Computed values

BaAlGe (P-6m2) by DFT-r2SCAN -> CV at 50 K 33.3 J/(mol K), CV at 100 K 52.8 J/(mol K), CV at 200 K 66.6 J/(mol K), CV at 298 K 70.8 J/(mol K), CV at 600 K 73.8 J/(mol K), CV at 1000 K 74.4 J/(mol K)